Computed values

Compound, Space group, Case, Method, Remark, Barrier to splitting adsorbed H2O in r2SCAN [eV], Barrier to splitting gaseous H2O in r2SCAN [eV], Energy of H2O's fragments side by side in r2SCAN [eV], Transition-state energy for splitting H2O in r2SCAN [eV]
Ti2In2N, R-3m, (0001) surface, r2SCAN meta-GGA, "on (0001), next to In", 1.00, 0.76, 0.02, 0.759